Crystal & Symmetry & Theory & Result & measured \\
\hline
Li4MnU3Se8 & R-3m & r2SCAN & energy above the hull (EAH) 8 meV atom⁻¹; crystal binding energy relative to isolated atoms 4.36 eV atom⁻¹; electronic DOS g(E$_{F}$) 0.19 per eV per atom; bare linear specific-heat coefficient γ$_{b}$ 7.2 mJ/(mol K²); ρ 6.36 g cm⁻³; SOC-corrected formation energy -1.469 eV atom⁻¹ & - \\
monoclinic Mn$_{8}$Hf$_{3}$Sc & Cm & r2SCAN & energy above the hull (EAH) 36 meV atom⁻¹; crystal binding energy relative to isolated atoms 4.22 eV atom⁻¹; electronic DOS g(E$_{F}$) 0.64 per eV per atom; bare linear specific-heat coefficient γ$_{b}$ 18.2 mJ/(mol K²); ρ 8.78 g cm⁻³; SOC-corrected formation energy -0.145 eV atom⁻¹ & - \\
CrP4 & C2/c & r2SCAN & energy above the hull (EAH) 0.0 meV atom⁻¹; crystal binding energy relative to isolated atoms 3.72 eV atom⁻¹; electronic DOS g(E$_{F}$) 0.19 per eV per atom; bare linear specific-heat coefficient γ$_{b}$ 2.20 mJ/(mol K²); ρ 3.72 g cm⁻³ & - \\
tetragonal Zn$_{2}$TaTi & P4/mmm & r2SCAN & energy above the hull (EAH) 69 meV atom⁻¹; crystal binding energy relative to isolated atoms 4.05 eV atom⁻¹; electronic DOS g(E$_{F}$) 0.43 per eV per atom; bare linear specific-heat coefficient γ$_{b}$ 4.04 mJ/(mol K²); ρ 9.61 g cm⁻³; SOC-corrected formation energy -0.150 eV atom⁻¹ & - \\
AgGa4Al3 & C2/m & r2SCAN & energy above the hull (EAH) 106 meV atom⁻¹; crystal binding energy relative to isolated atoms 3.03 eV atom⁻¹; electronic DOS g(E$_{F}$) 0.33 per eV per atom; bare linear specific-heat coefficient γ$_{b}$ 6.24 mJ/(mol K²); ρ 5.65 g cm⁻³ & - \\
orthorhombic RhNiLiO$_{4}$ & Imma & r²SCAN+U & energy above the hull (EAH) 16 meV atom⁻¹; electronic DOS g(E$_{F}$) 0.22 per eV per atom; bare linear specific-heat coefficient γ$_{b}$ 3.57 mJ/(mol K²); ρ 5.34 g cm⁻³ & - \\
HfCoPdZn & F-43m & r2SCAN & energy above the hull (EAH) 47 meV atom⁻¹; crystal binding energy relative to isolated atoms 4.62 eV atom⁻¹; electronic DOS g(E$_{F}$) 0.33 per eV per atom; bare linear specific-heat coefficient γ$_{b}$ 3.16 mJ/(mol K²); ρ 11.35 g cm⁻³; SOC-corrected formation energy -0.459 eV atom⁻¹ & - \\
orthorhombic CoNiCuSe$_{4}$ & Imma & r2SCAN & energy above the hull (EAH) 0.0 meV atom⁻¹; crystal binding energy relative to isolated atoms 3.70 eV atom⁻¹; electronic DOS g(E$_{F}$) 0.36 per eV per atom; bare linear specific-heat coefficient γ$_{b}$ 5.95 mJ/(mol K²); ρ 6.58 g cm⁻³ & - \\
Ba6Pd2As & C2/m & r²SCAN+rVV10 & energy above the hull (EAH) 53 meV atom⁻¹; crystal binding energy relative to isolated atoms 3.42 eV atom⁻¹; electronic DOS g(E$_{F}$) 0.47 per eV per atom; bare linear specific-heat coefficient γ$_{b}$ 9.90 mJ/(mol K²); ρ 4.28 g cm⁻³ & - \\
Ba3AgGa & C2/m & r2SCAN & energy above the hull (EAH) 43 meV atom⁻¹; crystal binding energy relative to isolated atoms 2.63 eV atom⁻¹; electronic DOS g(E$_{F}$) 0.80 per eV per atom; bare linear specific-heat coefficient γ$_{b}$ 9.45 mJ/(mol K²); ρ 4.53 g cm⁻³ & - \\
cubic BiPdAs & P2$_{1}$3 & r2SCAN & energy above the hull (EAH) 44 meV atom⁻¹; crystal binding energy relative to isolated atoms 3.32 eV atom⁻¹; electronic DOS g(E$_{F}$) 0.33 per eV per atom; bare linear specific-heat coefficient γ$_{b}$ 2.37 mJ/(mol K²); ρ 9.87 g cm⁻³; SOC-corrected formation energy -0.210 eV atom⁻¹ & - \\
rhombohedral TiCuS$_{2}$ & R3m & r2SCAN & energy above the hull (EAH) 86 meV atom⁻¹; crystal binding energy relative to isolated atoms 4.73 eV atom⁻¹; electronic DOS g(E$_{F}$) 0.27 per eV per atom; bare linear specific-heat coefficient γ$_{b}$ 2.52 mJ/(mol K²); ρ 4.47 g cm⁻³ & - \\
Cs2CeThSe4 & P2/m & r²SCAN+rVV10 & energy above the hull (EAH) 16 meV atom⁻¹; crystal binding energy relative to isolated atoms 4.78 eV atom⁻¹; electronic DOS g(E$_{F}$) 0.72 per eV per atom; bare linear specific-heat coefficient γ$_{b}$ 13.60 mJ/(mol K²); ρ 5.80 g cm⁻³; SOC-corrected formation energy -1.899 eV atom⁻¹ & - \\
Ni2FeGa & Fm-3m & r2SCAN & energy above the hull (EAH) 29 meV atom⁻¹; crystal binding energy relative to isolated atoms 4.44 eV atom⁻¹; electronic DOS g(E$_{F}$) 0.92 per eV per atom; bare linear specific-heat coefficient γ$_{b}$ 8.72 mJ/(mol K²); ρ 8.68 g cm⁻³ & - \\
SrSnN & P4/nmm & r2SCAN & energy above the hull (EAH) 53 meV atom⁻¹; crystal binding energy relative to isolated atoms 3.86 eV atom⁻¹; electronic DOS g(E$_{F}$) 0.18 per eV per atom; bare linear specific-heat coefficient γ$_{b}$ 1.29 mJ/(mol K²); ρ 5.76 g cm⁻³; SOC-corrected formation energy -0.574 eV atom⁻¹ & - \\
SrCaPu2Te4 & P2/m & r²SCAN+rVV10 & energy above the hull (EAH) 32 meV atom⁻¹; crystal binding energy relative to isolated atoms 4.38 eV atom⁻¹; electronic DOS g(E$_{F}$) 0.54 per eV per atom; bare linear specific-heat coefficient γ$_{b}$ 10.08 mJ/(mol K²); ρ 7.05 g cm⁻³; SOC-corrected formation energy -1.629 eV atom⁻¹ & - \\
NbNiP & Pnma & r2SCAN & energy above the hull (EAH) 0.0 meV atom⁻¹; crystal binding energy relative to isolated atoms 5.74 eV atom⁻¹; electronic DOS g(E$_{F}$) 0.17 per eV per atom; bare linear specific-heat coefficient γ$_{b}$ 1.23 mJ/(mol K²); ρ 7.86 g cm⁻³ & - \\
monoclinic Ga$_{2}$In$_{3}$Co$_{2}$Hf$_{4}$ & P2/m & r2SCAN & energy above the hull (EAH) 33 meV atom⁻¹; crystal binding energy relative to isolated atoms 4.73 eV atom⁻¹; electronic DOS g(E$_{F}$) 0.32 per eV per atom; bare linear specific-heat coefficient γ$_{b}$ 8.2 mJ/(mol K²); ρ 10.66 g cm⁻³; SOC-corrected formation energy -0.395 eV atom⁻¹ & - \\
tetragonal RhNb$_{2}$Ti & P4mm & r2SCAN & energy above the hull (EAH) 83 meV atom⁻¹; crystal binding energy relative to isolated atoms 6.09 eV atom⁻¹; electronic DOS g(E$_{F}$) 0.65 per eV per atom; bare linear specific-heat coefficient γ$_{b}$ 6.16 mJ/(mol K²); ρ 8.48 g cm⁻³ & - \\
monoclinic Pd$_{3}$Ni$_{7}$ & C2/m & r2SCAN & energy above the hull (EAH) 47 meV atom⁻¹; crystal binding energy relative to isolated atoms 4.45 eV atom⁻¹; electronic DOS g(E$_{F}$) 1.15 per eV per atom; bare linear specific-heat coefficient γ$_{b}$ 27.2 mJ/(mol K²); ρ 10.11 g cm⁻³ & - \\
orthorhombic In$_{3}$IrSr & Imma & r2SCAN & energy above the hull (EAH) 139 meV atom⁻¹; crystal binding energy relative to isolated atoms 3.58 eV atom⁻¹; electronic DOS g(E$_{F}$) 0.31 per eV per atom; bare linear specific-heat coefficient γ$_{b}$ 3.70 mJ/(mol K²); ρ 7.58 g cm⁻³; SOC-corrected formation energy -0.357 eV atom⁻¹ & - \\
monoclinic Sn$_{3}$MgBa$_{2}$ & Cm & r2SCAN & energy above the hull (EAH) 58 meV atom⁻¹; crystal binding energy relative to isolated atoms 3.23 eV atom⁻¹; electronic DOS g(E$_{F}$) 0.10 per eV per atom; bare linear specific-heat coefficient γ$_{b}$ 1.38 mJ/(mol K²); ρ 5.12 g cm⁻³; SOC-corrected formation energy -0.641 eV atom⁻¹ & - \\
monoclinic La$_{6}$CO$_{3}$N$_{2}$ & C2/m & r2SCAN & energy above the hull (EAH) 12 meV atom⁻¹; crystal binding energy relative to isolated atoms 6.25 eV atom⁻¹; electronic DOS g(E$_{F}$) 0.23 per eV per atom; bare linear specific-heat coefficient γ$_{b}$ 6.6 mJ/(mol K²); ρ 6.99 g cm⁻³ & - \\
hexagonal WSc$_{2}$B$_{6}$ & P6/mmm & r2SCAN & energy above the hull (EAH) 39 meV atom⁻¹; crystal binding energy relative to isolated atoms 6.72 eV atom⁻¹; electronic DOS g(E$_{F}$) 0.11 per eV per atom; bare linear specific-heat coefficient γ$_{b}$ 2.25 mJ/(mol K²); ρ 6.73 g cm⁻³; SOC-corrected formation energy -0.806 eV atom⁻¹ & - \\
cubic SnFeMnTa & F$\bar{4}$3m & r2SCAN & energy above the hull (EAH) 111 meV atom⁻¹; crystal binding energy relative to isolated atoms 4.75 eV atom⁻¹; electronic DOS g(E$_{F}$) 0.37 per eV per atom; bare linear specific-heat coefficient γ$_{b}$ 3.52 mJ/(mol K²); ρ 11.19 g cm⁻³; SOC-corrected formation energy 0.027 eV atom⁻¹ & - \\
monoclinic GaPtSr$_{2}$N & P2$_{1}$/m & r2SCAN & energy above the hull (EAH) 55 meV atom⁻¹; crystal binding energy relative to isolated atoms 4.20 eV atom⁻¹; electronic DOS g(E$_{F}$) 0.31 per eV per atom; bare linear specific-heat coefficient γ$_{b}$ 3.60 mJ/(mol K²); ρ 6.63 g cm⁻³; SOC-corrected formation energy -0.802 eV atom⁻¹ & - \\
monoclinic Ga$_{3}$RuSc$_{3}$ & C2/m & r2SCAN & energy above the hull (EAH) 69 meV atom⁻¹; crystal binding energy relative to isolated atoms 4.48 eV atom⁻¹; electronic DOS g(E$_{F}$) 0.59 per eV per atom; bare linear specific-heat coefficient γ$_{b}$ 9.73 mJ/(mol K²); ρ 5.65 g cm⁻³ & - \\
BaPd2Sb & Pmmn & r²SCAN+rVV10 & energy above the hull (EAH) 11 meV atom⁻¹; crystal binding energy relative to isolated atoms 4.30 eV atom⁻¹; electronic DOS g(E$_{F}$) 0.43 per eV per atom; bare linear specific-heat coefficient γ$_{b}$ 4.08 mJ/(mol K²); ρ 7.76 g cm⁻³; SOC-corrected formation energy -0.820 eV atom⁻¹ & - \\
ZrNbW4 & F-43m & r2SCAN & energy above the hull (EAH) 69 meV atom⁻¹; crystal binding energy relative to isolated atoms 7.36 eV atom⁻¹; electronic DOS g(E$_{F}$) 0.43 per eV per atom; bare linear specific-heat coefficient γ$_{b}$ 6.12 mJ/(mol K²); ρ 14.18 g cm⁻³; SOC-corrected formation energy -0.018 eV atom⁻¹ & - \\
tetragonal IrTi$_{2}$Si$_{2}$ & P4/mbm & r2SCAN & energy above the hull (EAH) 0.0 meV atom⁻¹; crystal binding energy relative to isolated atoms 6.13 eV atom⁻¹; electronic DOS g(E$_{F}$) 0.53 per eV per atom; bare linear specific-heat coefficient γ$_{b}$ 6.30 mJ/(mol K²); ρ 7.84 g cm⁻³; SOC-corrected formation energy -0.957 eV atom⁻¹ & - \\
tetragonal ZnPd$_{3}$Ca$_{2}$Si$_{4}$ & P$\bar{4}$m2 & r2SCAN & energy above the hull (EAH) 53 meV atom⁻¹; crystal binding energy relative to isolated atoms 4.32 eV atom⁻¹; electronic DOS g(E$_{F}$) 0.35 per eV per atom; bare linear specific-heat coefficient γ$_{b}$ 8.4 mJ/(mol K²); ρ 5.49 g cm⁻³ & - \\
monoclinic Pt$_{2}$SrSb$_{2}$ & P2$_{1}$/m & r2SCAN & energy above the hull (EAH) 0.0 meV atom⁻¹; crystal binding energy relative to isolated atoms 4.51 eV atom⁻¹; electronic DOS g(E$_{F}$) 0.45 per eV per atom; bare linear specific-heat coefficient γ$_{b}$ 5.30 mJ/(mol K²); ρ 10.24 g cm⁻³; SOC-corrected formation energy -0.829 eV atom⁻¹ & Pt2SrSb2 (possible derivative of CaBe2Ge2 type, structure unresolved): Sommerfeld coefficient = 9.2 mJ/(mol K²) (polycrystal, specific heat) \\